Simulation summary

Crystal, Symmetry, Case, Method, Remark, Result
L12 SnPt3, -, at 8 GPa, revPBE, -, density of states within about 0.2 eV of the Fermi level 0.284 states/eV per atom; mean Fermi velocity 3.237 10⁵ m/s
cubic titanium carbide, Fm-3m, on the lattice of ZrC, r2SCAN meta-GGA, -, density of states within about 0.2 eV of the Fermi level 0.150 states/eV per atom; mean Fermi velocity 6.132 10⁵ m/s
tetragonal PtRuTiSi2, I-4m2, -, PBE+SOC, -, density of states within about 0.2 eV of the Fermi level 0.521 states/eV per atom
tetragonal Al2AgTi, I-4m2, -, GGA-PBE, -, density of states within about 0.2 eV of the Fermi level 0.785 states/eV per atom; mean Fermi velocity 3.752 10⁵ m/s
α-MoB2, P6/mmm, at 20 GPa, GGA-PBE, -, density of states within about 0.2 eV of the Fermi level 0.462 states/eV per atom; mean Fermi velocity 6.817 10⁵ m/s
hexagonal TiZrN2, P-6m2, -, GGA-PBEsol, -, "density of states within about 0.2 eV of the Fermi level 0.269 states/eV per atom; mean Fermi velocity 5.343 10⁵ m/s; Drude plasma energy (mean over directions) 4.456 eV; Drude plasma energy (in the basal plane) 3.490 eV; Drude plasma energy (along c) 5.933 eV; resistivity times mean free path, ρλ (mean over directions) 14.12 10⁻¹⁶ Ω m²"
L12 trinickel silicide, -, at 1.5 GPa, AM05, doubtful, density of states within about 0.2 eV of the Fermi level 0.446 states/eV per atom
Heusler AlCu2Zr, -, -, r2SCAN+rVV10, -, density of states within about 0.2 eV of the Fermi level 0.295 states/eV per atom; mean Fermi velocity 7.600 10⁵ m/s